crystal & symmetry & system & method & κph [W m-1 K-1] & kL (no isotope scattering) [W m-1 K-1] & phonon thermal conductivity for a grain size of 100 nm [W m-1 K-1] & phonon thermal diffusivity [mm²/s] & CV per unit volume [MJ/(m³ K)] & heat-capacity-weighted anharmonic linewidth-to-frequency ratio in percent \\
\hline
ScAlCr2O6 & R3 & at 600 K & r2SCAN+U & 9.1 & 9.1 & 6.5 & 2.4 & 3.81 & 2.0 \\